Simulation summary

CrYSr3O6 (No. 167)
functional: r2SCAN+U
unit cell volume (hexagonal axes): 933.2 Å³
number of atoms in the cell: 66
volume per atom: 14.14 Å³

SnCdAu (No. 216)
functional: DFT-r2SCAN
unit cell volume (Z = 4): 281.3 Å³

AlCoB (No. 38)
functional: DFT-r2SCAN
unit-cell volume: 115.3 Å³
number of atoms in the cell: 12

InNiPdMg (No. 216)
functional: DFT-PBEsol
volume of the unit cell: 245.8 Å³
number of atoms in the cell: 16
volume per atom: 15.36 Å³

TiSiO4 (No. 164)
functional: DFT-PBEsol
volume of the unit cell: 243.1 Å³
number of atoms in the cell: 12
volume per atom: 20.26 Å³

GeCN2O (No. 9)
functional: SevenNet-l3i5 (machine-learned potential)
conventional cell volume: 200.3 Å³
number of formula units Z: 4

ZnCu3Ag2 (No. 123)
functional: HISS+SOC
volume of the unit cell: 85.43 Å³
number of atoms in the cell: 6
volume per atom: 14.24 Å³

YScN2 (No. 156)
functional: DFT-PBE
volume of the unit cell: 62.42 Å³
number of formula units Z: 1

Rh3CoRu4 (P2/m)
functional: DFT-PBEsol
cell volume V: 104.3 Å³
number of atoms in the cell: 8

Mo2W (No. 67)
functional: DFT-r2SCAN
volume of the conventional unit cell (Z = 4): 188.7 Å³

NiPS3 (No. 12)
functional: r2SCAN+D3
unit cell volume: 367.4 Å³
number of atoms in the cell: 20
volume per atom: 18.37 Å³

NiRuSc2 (No. 225)
functional: r2SCAN+rVV10
volume of the conventional unit cell (16 atoms): 251.9 Å³

CsHBr2 (No. 140)
functional: PET-MAD-S 1.6 (machine-learned potential)
unit cell volume (Z = 4): 552.9 Å³
volume per atom: 34.56 Å³

Mo8WNb3 (No. 71)
functional: MACE-MPA-0 (machine-learned potential)
conventional cell volume: 390.3 Å³
number of atoms in the cell: 24
volume per atom: 16.26 Å³

InSb (No. 129)
functional: DFT-r2SCAN
remark: doubtful: it relaxed to a cell whose proportions differ from the given one's by over 8%
unit-cell volume: 120.2 Å³
number of formula units Z: 2
volume per atom: 30.05 Å³

MoB2O6 (P2)
functional: DFT-r2SCAN
volume of the unit cell: 223.6 Å³
number of atoms in the cell: 18
volume per atom: 12.42 Å³

In3Cd2ZnMn (No. 12)
functional: r2SCAN+rVV10
unit-cell volume: 305.0 Å³
number of formula units Z: 2
volume per atom: 21.79 Å³

Tc3WC2 (No. 187)
functional: DFT-r2SCAN
conventional cell volume (6 atoms): 69.36 Å³

Sn2LiNaSe4 (No. 42)
functional: r2SCAN+rVV10
unit cell volume: 784.3 Å³
number of atoms in the cell: 32

AcRbSe2 (No. 194)
functional: DFT-PBEsol
unit cell volume: 282.3 Å³
number of formula units Z: 2
volume per atom: 35.29 Å³

PdPtNi2 (No. 123)
functional: DFT-PBE
unit cell volume (Z = 1): 53.29 Å³
volume per atom: 13.32 Å³

Mo2Si (P-31m)
functional: DFT-r2SCAN
volume of the conventional unit cell: 158.5 Å³
number of atoms in the cell: 9

PtCoMnMg (No. 111)
functional: DFT-PBEsol
cell volume: 213.0 Å³
number of atoms in the cell: 16
volume per atom: 13.31 Å³

SiO2 (No. 33)
functional: DFT-PBEsol
unit cell volume: 182.6 Å³
number of atoms in the cell: 12

CdSe (No. 63)
functional: rev-vdW-DF2
unit-cell volume (Z = 4): 200.5 Å³

In4Al2P5As (Pmm2)
functional: PET-MAD-S 1.6 (machine-learned potential)
unit-cell volume: 291.4 Å³
number of formula units Z: 1

Zr2LaN3 (No. 164)
functional: DFT-r2SCAN
unit-cell volume (Z = 1): 82.32 Å³
volume per atom: 13.72 Å³

AuCu2La (No. 63)
functional: r2SCAN+SOC
unit cell volume (16 atoms): 322.8 Å³

PtS2O6F2 (No. 147)
functional: r2SCAN+rVV10
unit cell volume: 147.7 Å³
number of formula units Z: 1
volume per atom: 13.42 Å³

Pb3La5 (No. 193)
functional: r2SCAN+rVV10
volume of the conventional unit cell: 559.0 Å³
number of formula units Z: 2

MnB2 (Pmmn)
functional: optPBE-vdW
conventional cell volume: 47.19 Å³
number of atoms in the cell: 6

HfVSn2S8 (P3m1)
functional: rev-vdW-DF2
conventional cell volume: 256.3 Å³
number of formula units Z: 1